[r2SCAN] ScNbNi₆ in Pmm2, #25: elastic constant (C44) = 69.6 GPa, elastic constant (C55) = 72.6 GPa, elastic constant (C66) = 70.0 GPa
[r2SCAN+rVV10] C₈H₁₂F₆N₄O₆S₂Zn in P1̄, #2: elastic constant (C45) = 0.2 GPa, elastic constant (C46) = -0.8 GPa, elastic constant (C56) = -2.1 GPa
[r2SCAN] β-ZrNiH in Cmcm, #63: elastic constant (C44) = 75.2 GPa, elastic constant (C55) = 76.5 GPa, elastic constant (C66) = 13.2 GPa
[r2SCAN] FeNb₄S₈ in P6₃/mmc, #194: elastic constant (C11) = 205 GPa, elastic constant (C12) = 58.9 GPa, elastic constant (C13) = 31.4 GPa, elastic constant (C33) = 114 GPa, elastic constant (C44) = 45.1 GPa
[r2SCAN] CeAgGe in P6₃mc, #186: elastic constant (C11) = 154 GPa, elastic constant (C12) = 59.3 GPa, elastic constant (C13) = 46.7 GPa, elastic constant (C33) = 83.5 GPa, elastic constant (C44) = 47.9 GPa
[r2SCAN] Ti₃V₂N₄ in C2/m, #12: elastic constant (C44) = 153 GPa, elastic constant (C55) = 120 GPa, elastic constant (C66) = 215 GPa, elastic constant (C15) = 15.4 GPa, elastic constant (C25) = 8.5 GPa, elastic constant (C35) = 25.4 GPa
[r2SCAN] Hf2BBi in P63/mmc: elastic constant (C11) = 194 GPa, elastic constant (C12) = 89.3 GPa, elastic constant (C13) = 73.9 GPa, elastic constant (C33) = 199 GPa, elastic constant (C44) = 69.4 GPa
[r2SCAN+U] manganese selenite in P2₁/c, #14: elastic constant (C44) = 25.0 GPa, elastic constant (C55) = 22.3 GPa, elastic constant (C66) = 4.4 GPa, elastic constant (C15) = -0.7 GPa, elastic constant (C25) = 6.3 GPa, elastic constant (C35) = -4.3 GPa
[r2SCAN+rVV10] C₁₂H₁₆Cl₄N₂O₆Pd in P1̄, #2: elastic constant (C44) = 4.8 GPa, elastic constant (C55) = 10.9 GPa, elastic constant (C66) = 10.5 GPa, elastic constant (C14) = -6.0 GPa, elastic constant (C15) = 18.9 GPa, elastic constant (C16) = -18.0 GPa
[r2SCAN] Y₂CoNi in P2₁/m, #11: elastic constant (C11) = 92.5 GPa, elastic constant (C12) = 57.0 GPa, elastic constant (C13) = 51.9 GPa, elastic constant (C22) = 107 GPa, elastic constant (C23) = 57.4 GPa, elastic constant (C33) = 108 GPa
[r2SCAN+rVV10] Pt₃Bi₄Te₂ in P31m, #157: elastic constant (C11) = 89.6 GPa, elastic constant (C12) = 34.3 GPa, elastic constant (C13) = 41.5 GPa, elastic constant (C33) = 63.3 GPa, elastic constant (C44) = 21.1 GPa, elastic constant (C15) = -10.6 GPa
[r2SCAN+rVV10] C₆H₁₅ClN₂O in P2₁, #4: elastic constant (C46) = -0.6 GPa
[r2SCAN] YRuGa₂ in Pnma, #62: elastic constant (C11) = 164 GPa, elastic constant (C12) = 84.0 GPa, elastic constant (C13) = 103 GPa, elastic constant (C22) = 178 GPa, elastic constant (C23) = 98.1 GPa, elastic constant (C33) = 139 GPa
[r2SCAN] La6FeSn2S14 in P3: elastic constant (C15) = -0.5 GPa
[r2SCAN] MgPd₂Ga₂ in P4/mbm, #127: elastic constant (C11) = 188 GPa, elastic constant (C12) = 94.4 GPa, elastic constant (C13) = 101 GPa, elastic constant (C33) = 159 GPa, elastic constant (C44) = 57.5 GPa, elastic constant (C66) = 47.2 GPa
[r2SCAN] CePtGa in Pnma, #62: elastic constant (C44) = 44.6 GPa, elastic constant (C55) = 16.5 GPa, elastic constant (C66) = 25.6 GPa